- Ta5Sb4 (I4/m): PBE magnetic moment 0.00 μB per atom
- HSI (P2₁): r²SCAN+rVV10 magnetic moment 0.00 μB per atom